Computed values

enargite Cu3AsS4, Cu vacancy hopping, ion charge: 1, path: the easiest by r²SCAN on a learned potential's paths => migration barrier 0.81 eV
zircon-type HfSiO4, interstitial Cl (Cl_i) diffusion, singly positive by DFT-HSE06 (remark: The lowest form's or the saddle's largest moves, in the smaller cell and then in HSE06, add up to over 0.8 Å, so HSE06's value is less sure) => migration barrier (along [0 0 1]) 0.26 eV
VLiSi2O6 pyroxene, Li vacancy hopping, ion charge: 1, path: the easiest by r²SCAN+U on a learned potential's paths => migration barrier 1.76 eV
4H-SiC, interstitial vanadium diffusion, net charge 0, unpaired electrons: 1 by DFT-r2SCAN (remark: The lowest form's or the saddle's largest moves, in the smaller cell and then in HSE06, add up to over 0.8 Å, so HSE06's value is less sure) => migration barrier (within the (0 0 1) plane) 2.97 eV, upper bound on the migration barrier (in all three dimensions) 3.57 eV
InP, Hf migration by the interstitial mechanism, zinc-blende, charge +4 by DFT-HSE06 => migration barrier (in all three dimensions) 2.55 eV
gahnite (Al2ZnO4), O vacancy hopping, ion charge: -2, path: the easiest by HSE06 on a learned potential's paths => migration barrier 1.45 eV
TiO2, Cl migration by the interstitial mechanism, rutile, charge -1 by DFT-HSE06 (remark: r2SCAN's barrier changed by +0.42 eV from the smaller supercell to the larger, so it may not be converged in the cell's size; In r2SCAN another form that isn't compact lies up to 0.5 eV below the one that the barrier counts from; r2SCAN's value in the smaller cell, where this and the later corrections are taken, differs from the larger cell's by 0.29 eV; this method missed its lab check) => migration barrier (in all three dimensions) 1.44 eV
ZnO, V_Zn-mediated Mg_Zn diffusion, doubly negative by DFT-HSE06 => migration barrier (within the (0 0 1) plane) 1.06 eV, top of the highest hop in which the guest moves 0.97 eV
hexagonal La2O3, interstitial B (B_i) diffusion, singly negative, unpaired electrons: 2 by DFT-HSE06 (remark: If the spin changes on the way, to 0 unpaired electrons, the barrier in r2SCAN could be as low as 1.32 eV; If the spin changes on the way, to 0 unpaired electrons, the barrier in HSE06 could be as low as 1.39 eV) => migration barrier (within the (0 0 1) plane) 1.91 eV
α-quartz SiO2, interstitial H (H_i) diffusion, singly negative by DFT-r2SCAN => migration barrier (along [0 0 1]) 0.29 eV, upper bound on the migration barrier (in all three dimensions) 0.34 eV
rutile SnO2, interstitial Ni (Ni_i) diffusion, doubly positive, unpaired electrons: 2 by RPA+ on HSE06's orbitals (remark: By the program's test, r2SCAN's top is a crossing of two electronic states, and not a smooth saddle; this method missed its lab check) => migration barrier (along [0 0 1]) 0.81 eV
β-Ga2O3, interstitial P (P_i) diffusion, triply positive by RPA+ on HSE06's orbitals (remark: this method missed its lab check) => migration barrier (along [0 1 0]) 1.94 eV